{"compound": "TaTi3Si4", "space_group": "Fmmm", "method": "PW91", "cell volume (Z = 4) [Å³]": 484.4, "volume per atom [Å³]": 15.14}
{"compound": "GaAlS₂Te", "space_group": "Pmm2, No. 25", "method": "SevenNet-l3i5+D3(BJ) (machine-learned potential)", "cell volume (Z = 4) [Å³]": 500.4}